First-principles data

Q: What does GGA-PBE give for AlIn5P2As3Sb (space group P1, #1)?
A: The cell volume (Z = 1) is 341.0 Å³.

Q: What does r2SCAN meta-GGA give for LaCoBeSi2 (space group I4mm, #107)?
A: The cell volume is 159.8 Å³ and the number of atoms in the cell is 10.

Q: What does GGA-PBEsol give for RbMgBi (space group P4/nmm, #129)?
A: The cell volume is 210.6 Å³ and the number of atoms in the cell is 6.

Q: What does TPSS give for CaMgPH (space group R-3m, #166)?
A: The cell volume (hexagonal axes) is 446.6 Å³ and the number of formula units Z is 6.

Q: What does r2SCAN meta-GGA give for ZnCrSnSe4 (space group Imma, #74)?
A: The cell volume (28 atoms) is 653.0 Å³ and the volume per atom is 23.32 Å³.

Q: What does r2SCAN meta-GGA give for YIrCuGe2 (space group I-4m2)?
A: The cell volume is 172.8 Å³ and the number of formula units Z is 2.

Q: What does HSE06 hybrid DFT give for Cu2RuSiSe4 (space group I-42m, #121)?
A: The cell volume (16 atoms) is 350.2 Å³.

Task: estimate the GGA-PBEsol result for InGaP2 (space group R3m, #160).
Answer: cell volume (hexagonal axes) 545.2 Å³ and number of formula units Z 6

Task: estimate the GGA-PBEsol result for LiBSe2 (space group I-42d).
Answer: cell volume 279.1 Å³ and number of formula units Z 4

Task: estimate the PET-MAD-S 1.6 (machine-learned potential) result for ordered AlP0.5As0.5 (space group P-4m2, #115).
Answer: cell volume 86.81 Å³ and number of atoms in the cell 4

Q: What does PET-OMat-S (machine-learned potential) give for ZrTiS4 (space group P-4m2, #115)?
A: The cell volume is 118.3 Å³ and the number of formula units Z is 1.

Q: What does GGA-PBEsol give for ScLuAl2O6 (space group P21/c, #14)?
A: The cell volume (20 atoms) is 218.7 Å³.

Q: What does rigid-ion Morse (force field) give for Zr2TiGeO8 (space group Cm, #8)?
A: The cell volume (Z = 2) is 321.4 Å³.

Task: estimate the r2SCAN meta-GGA result for TaON (space group I41md).
Answer: cell volume (12 atoms) 157.0 Å³

Q: What does PET-OMAD-S (machine-learned potential) give for GaAlO3 (space group R-3, #148)?
A: The cell volume (hexagonal axes, Z = 6) is 274.1 Å³.

Q: What does GFN1-xTB (tight binding) give for InGa3P2As2 (space group Fmm2, #42)?
A: The cell volume is 754.7 Å³ and the number of formula units Z is 4.

Q: What does SOGGA give for SnCuGe (space group F-43m, #216)?
A: The cell volume is 227.6 Å³ and the number of atoms in the cell is 12.

Q: What does r2SCAN meta-GGA give for Mg5ZnS3Se3 (space group R3, #146)?
A: The cell volume (hexagonal axes, 36 atoms) is 859.0 Å³.

Task: estimate the SevenNet-l3i5 (machine-learned potential) result for Zn3P2O8 (space group P-1, #2).
Answer: cell volume 153.7 Å³, number of formula units Z 1 and volume per atom 11.82 Å³

Task: estimate the GGA-PBEsol result for TaNbO5 (space group P2/m, #10).
Answer: cell volume 193.6 Å³ and number of atoms in the cell 14

Task: estimate the r2SCAN+D3(BJ) result for ZrNbGe2Sb2 (space group P4mm, #99).
Answer: cell volume (6 atoms) 118.6 Å³

Task: estimate the r2SCAN meta-GGA result for TaAuBe (space group Cmcm, #63).
Answer: cell volume (12 atoms) 169.2 Å³

Q: What does PET-OMAD-S (machine-learned potential) give for tetragonal calcium dicarbide?
A: The cell volume is 92.47 Å³ and the number of atoms in the cell is 6.

Q: What does GGA-PBEsol give for CdI3 (space group C2, #5)?
A: The cell volume is 685.5 Å³ and the number of formula units Z is 4.

Q: What does HISS+SOC give for In3SbP3As (space group Amm2, #38)?
A: The cell volume (Z = 2) is 407.0 Å³ and the volume per atom is 25.44 Å³.

Task: estimate the GGA-PBEsol result for Nb5VCoRh (space group Pmm2, #25).
Answer: cell volume 125.4 Å³ and number of atoms in the cell 8

Task: estimate the DFT-LDA result for Ca2SF2 (space group P-3m1, #164).
Answer: cell volume (Z = 1) 80.70 Å³

Q: What does GGA-PBEsol give for Al3GaAs4 (space group P3m1, #156)?
A: The cell volume is 182.3 Å³ and the number of formula units Z is 1.

Q: What does rev-vdW-DF2 give for Sn5C4Ge (space group R3m, #160)?
A: The cell volume (hexagonal axes) is 551.6 Å³, the number of formula units Z is 3 and the volume per atom is 18.39 Å³.

Q: What does r2SCAN meta-GGA give for FePd4 (space group I4/m)?
A: The cell volume is 145.2 Å³ and the number of formula units Z is 2.

Q: What does r2SCAN meta-GGA give for Y5Sc3Bi6As2 (space group R-3m, #166)?
A: The cell volume (hexagonal axes, 48 atoms) is 1361 Å³.

Q: What does AM05 give for CdHgS2 (space group Ima2)?
A: The cell volume is 799.8 Å³ and the number of atoms in the cell is 32.